Calculations on Mg2Ge (P-62m) with r2SCAN yield a reflectance at 450 nm of 63 %, a reflectance at 550 nm of 58 %, a reflectance at 633 nm of 54 % and a reflectance at 650 nm of 54 %.

Calculations on Hf2Ni3PdAl2 (P-4m2) with r2SCAN yield a reflectance at 450 nm of 41 %, a reflectance at 550 nm of 40 %, a reflectance at 633 nm of 36 % and a reflectance at 650 nm of 37 %.

With r2SCAN+rVV10, we obtain for Ba5O4 (I4/m) a reflectance at 450 nm of 13 %, a reflectance at 550 nm of 11 %, a reflectance at 633 nm of 22 % and a reflectance at 650 nm of 25 %.

Calculations on La$_{2}$PdAu (Amm2) with r2SCAN yield a reflectance at 450 nm of 40 %, a reflectance at 550 nm of 48 %, a reflectance at 633 nm of 50 % and a reflectance at 650 nm of 51 %.

With r2SCAN, we obtain for ZrIrAs (Imm2) a reflectance at 450 nm of 49 %, a reflectance at 550 nm of 45 %, a reflectance at 633 nm of 48 % and a reflectance at 650 nm of 49 %.

With r2SCAN, we obtain for La$_{4}$Pd$_{5}$Au$_{2}$ (P2/m) a reflectance at 450 nm of 43 %, a reflectance at 550 nm of 40 %, a reflectance at 633 nm of 42 % and a reflectance at 650 nm of 43 %.

Calculations on ZnPt8B2 (C2/m) with r2SCAN yield a reflectance at 450 nm of 50 %, a reflectance at 550 nm of 57 %, a reflectance at 633 nm of 60 % and a reflectance at 650 nm of 61 %.

With r2SCAN, we obtain for ordered CuTe$_{0.25}$Se$_{0.5}$S$_{0.25}$ (I$\bar{4}$) a reflectance at 450 nm of 18 %, a reflectance at 550 nm of 77 %, a reflectance at 633 nm of 84 % and a reflectance at 650 nm of 85 %.